DFT results

When Ag3CuSe2 (silver copper selenide) (I4_132) is calculated with DFT-r2SCAN, the volume is 20.5 Å³/atom. When layered perovskite distrontium ruthenate (I4/mmm) is calculated with DFT-HSE06 (remark: in its own antiferromagnetic order), the magnetic moment is 0.00 μB/atom.